First-principles data

Calculations on Sr2RhAs (space group P21/m) with r2SCAN+rVV10 yield a sunlight absorbed by an opaque piece of 58 %, a daylight through a 10 nm film of 34 %, a width of hyperbolic range of 0.00 eV and a mean interband ε2 from 800 to 2500 nm of 9.9.